Computed values

Crystal	Symmetry	System	Theory	Remark	Result
Li8GeO6	P63cm	-	r²SCAN	signs depend on the cell's orientation	piezoelectric tensor component e15 -0.04 C m⁻²; piezoelectric tensor component e31 -0.10 C m⁻²; piezoelectric tensor component e33 -0.18 C m⁻²
La3Ni4In2	C2/m	-	r²SCAN	-	G 21.5 GPa; Young's modulus 59.0 GPa; Poisson's ratio 0.37; crystallographic density Dx 7.58 g cm⁻³; K 76.3 GPa; universal anisotropic index 1.2
Ti2VNb2Cr2	C2/m	-	mBEEF	doubtful: it includes the strain energy of another functional's geometry	excess enthalpy over a mechanical mixture of C2/m Ti3Nb2Cr2 and C2/m V3Nb2Cr2 28.44 meV per atom
MnFeGa	Pnma	-	r²SCAN	-	average QTAIM atomic volume of Mn 12.0 Å³; average QTAIM atomic volume of Fe 12.9 Å³; average QTAIM atomic volume of Ga 14.4 Å³
InGa3N4	P-43m	C on N's site	HSE06	further charges may be stable	ε(0/1−) − Ev 1.12 eV; Ec − ε(0/1−) 1.02 eV
BaSn	Cmcm	-	HSE06 with spin–orbit coupling	-	undoped thermopower at 300 K with ∇T along c -2 μV/K; undoped thermopower at 600 K with ∇T along c -5 μV/K; undoped thermopower at 900 K with ∇T along c -15 μV/K
BaAsSe3	P21/c	-	r2SCAN+rVV10	-	ratio of bulk to shear moduli (K/G) 2.39; longitudinal speed of sound 2.95 km/s; S-wave velocity VS 1.53 km/s; average sound velocity 1.71 km/s; θD 163 K; minimum lattice thermal conductivity 0.35 W/m·K
TaZr3Ga2	Fmm2	-	LDA	doubtful: the average over energy may be far from the value at the Fermi level itself, and can even change the other way	electronic DOS in a window of about ±0.2 eV centered on the Fermi energy 0.749 states/eV per atom
AgBiSCl2	Cmcm	Bi antisite on the Ag site	r2SCAN with HSE06 band edges	further charges may be stable	zero-phonon transition energy for hole capture by the q = +1 defect 1.69 eV; relaxation energy for hole capture in charge state +1 0.99 eV; ⟨ħω⟩ (h⁺ capture, initial q = +1) 16 meV; HR factor S, lower limit (h⁺ capture, charge state +1) 62.5; classical barrier ΔEb for non-radiative hole capture in the +1 charge state 0.12 eV; PL peak position for radiative hole capture by the +1 charge state 0.70 eV
Rb4U3PuSe8	R-3m	-	r2SCAN+rVV10	-	average volume per atom 31.9 Å3/atom
rock-salt RbBr	-	Schottky pair	r²SCAN	-	formation energy at infinite separation (fully ionized defects) 2.14 eV
Ca2LaZn4	Immm	-	r²SCAN	-	abs(CQ) for La 23.2 MHz; maximum lanthanum nuclear quadrupole resonance (NQR) frequency 4.78 MHz
CrW2TeO12	P1	-	r²SCAN	-	stiffness coefficient c11 129 GPa; stiffness coefficient c12 42.0 GPa; stiffness coefficient c13 -11.1 GPa; stiffness coefficient c22 192 GPa; stiffness coefficient c23 34.9 GPa; stiffness coefficient c33 200 GPa
BaSr2Ga2Si2	Immm	-	r²SCAN	-	ΔEf -0.57 eV/atom
PdTi6S12	C2/m	-	r²SCAN	-	G 31.0 GPa; Young's modulus 77.8 GPa; Poisson's ratio 0.25; crystallographic density Dx 3.59 g cm⁻³; K 47.0 GPa; universal anisotropic index 2.6
KSrBe2(BO3)2F	P63/m	at 300 K	r²SCAN	-	median group velocity of heat-carrying phonons along the direction of lowest thermal conductivity 2.1 km/s; median lifetime of heat-carrying phonons along the direction of lowest thermal conductivity 2.2 ps